Simulation summary

Within r²SCAN, neutral interstitial Cr in W₂CrS₄Se₂ (P3m1) (36-atom supercell) (remark: doubtful: the cells may be in different spin or electronic states, so their differences needn't come from the stated change) is found to have a cell spin magnetic moment of 14 μ_B and a highest spin magnetic moment among all atomic sites of 3.874 μ_B. Ti substituting for Sc (4-fold site) in Sc2I3 (C2/m) (12.5% Ti) was studied in rVV10, where its cell spin magnetic moment equals 1 μ_B and its highest spin magnetic moment among all atomic sites equals 0.862 μ_B. Se replacing Cl in ThTlTe₂Cl (P1̄) (site fraction 1/6) was studied in GGA-PBEsol (remark: doubtful), where its cell spin magnetic moment equals 0.500 μ_B and its highest spin magnetic moment among all atomic sites equals 0.143 μ_B. Within PBEsol+SOC, Cd substituting for In (site 2 of 2) in KYIn2Cl6 (R3) (1 in 6) is found to have a cell spin magnetic moment of 1 μ_B, a highest spin magnetic moment among all atomic sites of 0.349 μ_B and a maximum on-site orbital magnetic moment (absolute value) of 0.000 μ_B. Within SCAN+rVV10, a neutral Ag interstitial in AgCu2BiF8 (I422) (24-atom cell) is found to have a cell spin magnetic moment of 3 μ_B and a highest spin magnetic moment among all atomic sites of 0.604 μ_B. Within r²SCAN, vanadium replacing Cu in delafossite LaCuO₂ (R3̄m) (site fraction 1/8) is found to have a cell spin magnetic moment of 2 μ_B. A neutral Se vacancy (site 2 of 4) in CrPSe4 (P-1) (36-atom cell) was studied in r²SCAN, where its cell spin magnetic moment equals 18 μ_B and its highest spin magnetic moment among all atomic sites equals 3.072 μ_B. Neutral Pb on the Ru site in PbRu₂O₆ (P3̄1m) (27-atom supercell) was studied in PBEsol+SOC (remark: doubtful: a missing or small moment may come from starting with too little spin, or none), where its cell spin magnetic moment equals 0.004 μ_B and its highest spin magnetic moment among all atomic sites equals 0.002 μ_B. Within r2SCAN+rVV10, Co replacing Be in B3 BeS (site fraction 1/27) is found to have a cell spin magnetic moment of 3 μ_B and a highest spin magnetic moment among all atomic sites of 2.365 μ_B. Ti substituting for Al in ZnAl2Se4 (I41/amd) (1 in 8) was studied in r²SCAN, where its cell spin magnetic moment equals 1 μ_B and its highest spin magnetic moment among all atomic sites equals 0.859 μ_B. Within r2SCAN+D3(BJ), N replacing O (site 1 of 3) in IrS₂O₈ (C2/m) (site fraction 1/24) is found to have a cell spin magnetic moment of 4 μ_B and a highest spin magnetic moment among all atomic sites of 0.629 μ_B. Within GGA-PBEsol, Re substituting for W in scheelite-type BaWO4 (I41/a) (1 in 4) is found to have a cell spin magnetic moment of 1 μ_B and a highest spin magnetic moment among all atomic sites of 0.632 μ_B. Mn substituting for Zn (site 3 of 4) in MgZn2O3 (Amm2) (1 in 8) was studied in r2SCAN+rVV10, where its cell spin magnetic moment equals 5 μ_B and its highest spin magnetic moment among all atomic sites equals 4.207 μ_B. Within DFT-LDA, N replacing O (next to 1 Si) in HfTi₂SiO₈ (P2) (site fraction 1/16) is found to have a cell spin magnetic moment of 1 μ_B and a highest spin magnetic moment among all atomic sites of 0.767 μ_B. Within GGA-PBEsol, Ru replacing Mo in CsMo₃S₃ (P6₃/m) (site fraction 1/12) (remark: doubtful: the moment doesn't fit the electron count, so bands are partly filled on this k-mesh) is found to have a cell spin magnetic moment of 1.331 μ_B and a highest spin magnetic moment among all atomic sites of 0.377 μ_B. Within r²SCAN, a neutral Sc monovacancy in SrSc₂O₄ (Fd3̄m) (56-atom supercell) (remark: doubtful) is found to have a cell spin magnetic moment of 3.001 μ_B. Neutral Hf on the Fe site (14-fold site) in Hf₃TaFe₄ (P4/mmm) (32-atom supercell) was studied in GGA-PBEsol (remark: doubtful), where its cell spin magnetic moment equals 2.063 μ_B. Sn replacing P in BaThP₂O₈ (C2/c) (site fraction 1/8) was studied in r²SCAN, where its cell spin magnetic moment equals 1 μ_B and its highest spin magnetic moment among all atomic sites equals 0.710 μ_B. Gd replacing Nb in fergusonite YNbO₄ (site fraction 1/4) was studied in GGA-PBEsol, where its cell spin magnetic moment equals 5 μ_B and its highest spin magnetic moment among all atomic sites equals 6.752 μ_B. Within GGA-PBEsol, C replacing N in Ca₃GeN₃ (R3̄) (site fraction 1/12) (remark: doubtful) is found to have a cell spin magnetic moment of 0.182 μ_B and a highest spin magnetic moment among all atomic sites of 0.038 μ_B. Within MGGAC, a neutral Li monovacancy in Cs₃Li₃As₂ (R3̄m) (32-atom supercell) is found to have a cell spin magnetic moment of 1 μ_B and a highest spin magnetic moment among all atomic sites of 0.201 μ_B. Within MGGAC, neutral interstitial Cs in CsKSeF₆ (P312) (27-atom supercell) is found to have a cell spin magnetic moment of 1 μ_B and a highest spin magnetic moment among all atomic sites of 0.194 μ_B. Within GGA-PBEsol, Nb replacing W in Sr₂CaWN₄ (Pmn2₁) (site fraction 1/4) (remark: doubtful) is found to have a cell spin magnetic moment of 0.319 μ_B and a highest spin magnetic moment among all atomic sites of 0.096 μ_B. F substituting for O (5-fold site) in Rb2Sb2Al2O7 (P-3m1) (1 in 14) was studied in optB86b-vdW, where its cell spin magnetic moment equals 1 μ_B and its highest spin magnetic moment among all atomic sites equals 0.288 μ_B.